Calculated properties

Task: estimate the r2SCAN result for RbHf2P3O12 (R-3c).
Answer: Hf quadrupolar coupling constant CQ (absolute value) 464 MHz, highest NQR transition frequency for Hf 99.4 MHz, principal EFG component Vzz at the P site -0.57 ×10²¹ V/m² and quadrupole asymmetry parameter for phosphorus 0.83

Task: estimate the r2SCAN with spin–orbit coupling result for valence-band holes in GaMg2BiO6 (R3).
Answer: Seebeck coefficient (1e+18 cm⁻³ doping, 600 K) 846 μV/K, Seebeck coefficient (1e+19 cm⁻³ doping, 600 K) 648 μV/K, Seebeck coefficient (1e+20 cm⁻³ doping, 600 K) 450 μV/K and Seebeck coefficient (1e+21 cm⁻³ doping, 600 K) 256 μV/K

Q: What does r2SCAN+rVV10 give for amorphous Al35Hf24Si24Zr17 oxynitride with 9% N (remark: a learned potential made the glass)?
A: The ρ is 5.17 g/cm3.

Q: What does r2SCAN+U give for PuULi2F8 (I-4)?
A: The shortest Li–F distance is 1.90 Å, the shortest Pu–F distance is 2.37 Å and the shortest U–F distance is 2.39 Å.